Calculated properties

Calculations on Ti3Ag5 [Amm2] with HSE06 (remark: another spin order may be lower) yield a total magnetic moment of 4.13 μB per formula unit.
Calculations on eta-Hf3N2 with PBEsol yield a magnetic moment of 0.00 μB/formula unit.
Calculations on BaMnPF [P4/nmm] with HISS (remark: other calculations of this phase find no net moment) yield a total magnetic moment of 5.0 μB per formula unit.
Calculations on Hf3TeSe5 [No. 8] with r2SCAN+rVV10 yield a total magnetic moment of 0.00 μB per formula unit.